Calculated properties

U3Cu3Sn4 [I-43d] by DFT-r2SCAN → mean Bader charge (U) 1.39 e, mean Bader charge (Cu) -0.69 e, mean Bader charge (Sn) -0.53 e
monoclinic Y6SiSe2S3 [C2/m, monoclinic] by DFT-r2SCAN → mean Bader charge (Y) 1.73 e, mean Bader charge (Si) -2.26 e, mean Bader charge (Se) -1.55 e, mean Bader charge (S) -1.67 e
tetragonal Sr2Au4Ge3Bi [P-4m2, tetragonal] by DFT-r2SCAN → mean Bader charge (Sr) 1.46 e, mean Bader charge (Au) -0.82 e, mean Bader charge (Ge) 0.07 e, mean Bader charge (Bi) 0.17 e
triclinic C21H19P [P1, triclinic] by r²SCAN+rVV10 → mean Bader charge (C) -0.12 e, mean Bader charge (H) 0.05 e, mean Bader charge (P) 1.70 e
monoclinic NaSm(SeO3)(SeO4) [P21/c, monoclinic] by DFT-r2SCAN → mean Bader charge (Na) 0.91 e, mean Bader charge (Sm) 2.33 e, mean Bader charge (Se) 2.52 e, mean Bader charge (O) -1.18 e
monoclinic K2NaHgF6 [P21/c, monoclinic] by DFT-r2SCAN → mean Bader charge (K) 0.90 e, mean Bader charge (Na) 0.90 e, mean Bader charge (Hg) 1.58 e, mean Bader charge (F) -0.71 e
cubic Y2PtAu [Fm-3m, cubic] by DFT-r2SCAN → mean Bader charge (Y) 1.75 e, mean Bader charge (Pt) -1.93 e, mean Bader charge (Au) -1.56 e
monoclinic Ag4SiS4 [C2, monoclinic] by DFT-r2SCAN → mean Bader charge (Ag) 0.43 e, mean Bader charge (Si) 2.65 e, mean Bader charge (S) -1.09 e
orthorhombic Sc3Pd2Zn9 [Immm, orthorhombic] by DFT-r2SCAN → mean Bader charge (Sc) 1.57 e, mean Bader charge (Pd) -0.91 e, mean Bader charge (Zn) -0.32 e
La4RhSn [P21/m] by DFT-r2SCAN → mean Bader charge (La) 0.98 e, mean Bader charge (Rh) -2.04 e, mean Bader charge (Sn) -1.88 e
tetragonal LaAgAsO [P4/nmm, tetragonal] by DFT-r2SCAN → mean Bader charge (La) 2.01 e, mean Bader charge (Ag) 0.06 e, mean Bader charge (As) -0.72 e, mean Bader charge (O) -1.35 e
hexagonal Gd6CoTe2 [P-62m, hexagonal] by r²SCAN+rVV10 → mean Bader charge (Gd) 0.90 e, mean Bader charge (Co) -2.09 e, mean Bader charge (Te) -1.66 e